DFT results

orthorhombic BaMgF4 (Cmc21)
functional: DFT-r2SCAN
C11: 142 GPa
C12: 34.9 GPa
C13: 66.9 GPa
C22: 81.0 GPa
C23: 27.1 GPa
C33: 102 GPa

monoclinic Au6Zn5Sn (P2/m)
functional: DFT-r2SCAN
Au 5d partial density of states at the Fermi level per eV per Au atom: 0.064
Zn 3d partial density of states at the Fermi level per eV per Zn atom: 0.006
Sn 5s partial density of states at the Fermi level per eV per Sn atom: 0.10
Sn 5p partial density of states at the Fermi level per eV per Sn atom: 0.38

Sn3GeS6 (P21/m)
functional: DFT-HSE06
theoretical smallest valence-to-conduction band separation at the same k-point: 1.05 eV
theoretical band gap including spin-orbit coupling: 1.03 eV
theoretical min. direct gap (incl. SOC): 1.05 eV

tetragonal Nb2CrMn (P4/mmm)
functional: DFT-r2SCAN
avg. Bader charge (Nb): 0.53 e
avg. Bader charge (Cr): -0.34 e
avg. Bader charge (Mn): -0.73 e